cubic scandium sesquioxide, Mg<sub>Sc</sub>-Zr<sub>Sc</sub> by PBE0 → metastable (0/-) CTL above the VBM 5.84 eV, metastable (-/2-) CTL above the VBM 5.78 eV
zircon-type hafnium(IV) silicate, P<sub>Si</sub>-V<sub>Si</sub> by r2SCAN (remark: P_Si–v_Si(-5) has rearranged away from the named sites; P_Si–v_Si(-5) may not be converged; P_Si–v_Si can rearrange into a lower defect) → metastable (4-/5-) CTL above the VBM 4.69 eV
α-quartz GeO2 (P3121), interstitial H by PBE0 (remark: the host may rearrange around H_i(-1)) → metastable (0/-) CTL above the VBM 4.82 eV
ordered Hf<sub>0.5</sub>Zr<sub>0.5</sub>O<sub>2</sub> (Pc, monoclinic), Si<sub>Hf</sub>-O<sub>i</sub>, chemically ordered alloy by HSE06 → metastable (-/2-) CTL above the VBM 1.64 eV, metastable (-/2-) CTL below the CBM 3.95 eV
β-Si3N4 (P63/m), Al on Si's site next to Si on N's site by HSE06 → metastable (3+/2+) CTL above the VBM 0.21 eV, metastable (3+/2+) CTL below the CBM 5.57 eV, metastable (2+/+) CTL above the VBM 1.86 eV, metastable (2+/+) CTL below the CBM 3.92 eV, metastable (+/0) CTL above the VBM 1.75 eV, metastable (+/0) CTL below the CBM 4.02 eV
zircon-type ZrSiO<sub>4</sub>, N<sub>O</sub>-P<sub>Si</sub> by r2SCAN (remark: N_O–P_Si(+5) may not be converged; the host may rearrange around N_O–P_Si(+5)) → metastable (5+/4+) CTL above the VBM -0.27 eV
monoclinic HfO2 (P21/c), Ba on Hf's site next to Ca on Hf's site by HSE06 → metastable (3-/4-) CTL above the VBM 2.32 eV, metastable (3-/4-) CTL below the CBM 3.37 eV
cubic yttrium sesquioxide, Hf<sub>Y</sub>-N<sub>O</sub> by HSE06 → metastable (4+/3+) CTL above the VBM 0.83 eV, metastable (4+/3+) CTL below the CBM 4.83 eV, metastable (3+/2+) CTL above the VBM 1.48 eV, metastable (3+/2+) CTL below the CBM 4.18 eV, metastable (2+/+) CTL above the VBM 1.39 eV, metastable (2+/+) CTL below the CBM 4.27 eV